Computed values

glassy Si:H (43 at.% H, density 1.706 g/cm³) by r2SCAN+rVV10 (remark: a learned potential made the glass; this method failed its lab check; its conductivities tend to be low) → harmonic (Allen-Feldman) thermal conductivity at 100 K 0.264 W m⁻¹ K⁻¹, harmonic (Allen-Feldman) thermal conductivity at 150 K 0.332 W m⁻¹ K⁻¹, harmonic (Allen-Feldman) thermal conductivity at 200 K 0.375 W m⁻¹ K⁻¹, harmonic (Allen-Feldman) thermal conductivity at 250 K 0.402 W m⁻¹ K⁻¹, harmonic (Allen-Feldman) thermal conductivity at 400 K 0.443 W m⁻¹ K⁻¹, harmonic (Allen-Feldman) thermal conductivity at 500 K 0.455 W m⁻¹ K⁻¹